Task: estimate the r2SCANh result for ramsdellite TiO2 [Pnma].
Answer: unit cell volume (Z = 4) 134.9 Å³ and volume per atom 11.24 Å³

Q: What does PBEsol give for La2 Ni1 O12 Sr2 W2 [R3̄m, No. 166]?
A: The volume of the unit cell (hexagonal axes, 57 atoms) is 702.4 Å³.

Q: What does r²SCAN give for Hf1 Ti1 Zn2 [Fm3̄m, No. 225]?
A: The volume of the unit cell is 263.4 Å³ and the number of formula units Z is 4.

Q: What does Stillinger-Weber (force field) give for Cd3 S1 Se3 Zn1 [Pm, No. 6]?
A: The cell volume V is 205.2 Å³ and the number of formula units Z is 1.

Task: estimate the PET-OMAD-S (machine-learned potential) result for As1 Pd4 Ru4 Sb3 [P4̄3m, No. 215].
Answer: unit-cell volume 210.2 Å³ and number of formula units Z 1

Q: What does r²SCAN give for Fe1 Sc1 Si1 [P4/nmm, No. 129]?
A: The volume of the conventional unit cell is 92.58 Å³ and the number of formula units Z is 2.

Task: estimate the HSE06 result for TlCuTiS3 [P21/m].
Answer: unit-cell volume (Z = 2) 249.1 Å³

Q: What does r2SCAN+rVV10 give for Ca1 Te2 Y1 [R3̄m, No. 166]?
A: The unit cell volume (hexagonal axes, Z = 3) is 360.8 Å³.

Task: estimate the r2SCAN+rVV10 result for Al1 As2 Cs2 Li1 [P4̄m2, No. 115].
Answer: unit-cell volume 166.2 Å³ and number of formula units Z 1

Q: What does PBEsol give for LaErNi4Ga2 [P-6m2]?
A: The volume of the unit cell is 134.2 Å³ and the number of formula units Z is 1.

Task: estimate the PBEsol result for RhAgCu2 [P4/mmm].
Answer: volume of the unit cell 52.69 Å³ and number of atoms in the cell 4

Q: What does Stillinger-Weber (force field) give for Cd5 S4 Te2 Zn1 [P1, No. 1]?
A: The volume of the conventional unit cell (Z = 1) is 319.8 Å³.